{"compound": "BaCaZnMg", "space_group": "F-43m", "method": "PET-OMat-S (machine-learned potential)", "unit-cell volume [Å³]": 522.1, "number of formula units Z": 4, "volume per atom [Å³]": 32.63}
{"compound": "Hg4ZnSTe4", "space_group": "Cm", "method": "MACE-MPA-0 (machine-learned potential)", "unit-cell volume [Å³]": 666.8, "number of atoms in the cell": 20}
{"compound": "MnPtBr6", "space_group": "R-3", "method": "DFT (PBEsol)", "remark": "not the ground state", "unit-cell volume (hexagonal axes) [Å³]": 602.9, "number of formula units Z": 3}
{"compound": "rock-salt PbSe", "space_group": "Fm-3m", "method": "DFT (PBE)", "unit-cell volume [Å³]": 240.5, "number of formula units Z": 4}
{"compound": "TiSi3O8", "space_group": "P2/m", "method": "revPBE", "unit-cell volume (12 atoms) [Å³]": 105.9}
{"compound": "Tl2Ga2SSe3", "space_group": "P3m1", "method": "PBE+D3(BJ)", "unit-cell volume [Å³]": 213.0, "number of atoms in the cell": 8}
{"compound": "Li2VNbO6", "space_group": "R-3", "method": "SevenNet-0 (machine-learned potential)", "unit-cell volume (hexagonal axes, Z = 3) [Å³]": 309.1, "volume per atom [Å³]": 10.30}
{"compound": "Zr2Ni2Sb", "space_group": "P4/mbm", "method": "DFT (PBEsol)", "unit-cell volume [Å³]": 167.6, "number of formula units Z": 2}
{"compound": "TaMo4", "space_group": "I4/m", "method": "r2SCAN meta-GGA", "unit-cell volume (Z = 2) [Å³]": 161.0, "volume per atom [Å³]": 16.10}
{"compound": "W3Mo3Co7", "space_group": "R3m", "method": "PET-OMat-S (machine-learned potential)", "unit-cell volume (hexagonal axes, Z = 3) [Å³]": 496.7}
{"compound": "LaCo2Ga", "space_group": "P63/mmc", "method": "r2SCAN meta-GGA", "unit-cell volume [Å³]": 155.6, "number of atoms in the cell": 8, "volume per atom [Å³]": 19.46}
{"compound": "B2 ScCu", "space_group": "Pm-3m", "method": "r2SCAN meta-GGA", "unit-cell volume [Å³]": 33.96, "number of formula units Z": 1}
{"compound": "Rh4Ir2In2BC", "space_group": "I4/mmm", "method": "r2SCAN meta-GGA", "unit-cell volume [Å³]": 277.4, "number of atoms in the cell": 20, "volume per atom [Å³]": 13.87}
{"compound": "NbSnS4", "space_group": "Cmmm", "method": "MACE-MPA-0 (machine-learned potential)", "unit-cell volume (12 atoms) [Å³]": 269.7}
{"compound": "ZrTiFeNiSb2", "space_group": "I212121", "method": "r2SCAN+rVV10", "unit-cell volume [Å³]": 426.5, "number of formula units Z": 4, "volume per atom [Å³]": 17.77}
{"compound": "Li5Mn9TiO20", "space_group": "P1", "method": "r2SCAN+U", "unit-cell volume [Å³]": 711.9, "number of formula units Z": 2}